Calculated properties

When Mg3Au4Ga2 [C2/m] is calculated with r2SCAN, the unit cell volume is 324.9 Å³, the number of atoms in the cell is 18 and the volume per atom is 18.05 Å³.